We ran HSE06+SOC on positive charge carriers (holes) in γ-AgI and found that its peak τ-scaled power factor σS²/τ at 300 K is 6.7 ×10¹⁰ W/(m K² s), its peak τ-scaled power factor σS²/τ at 600 K is 19 ×10¹⁰ W/(m K² s) and its peak τ-scaled power factor σS²/τ at 900 K is 35 ×10¹⁰ W/(m K² s).

When positive charge carriers (holes) in Tl₂Te₃ (No. 15) is calculated with HSE06+SOC, the peak thermoelectric power factor per relaxation time at 300 K for a thermopower magnitude of 100 μV/K or more is 16 ×10¹⁰ W/(m K² s).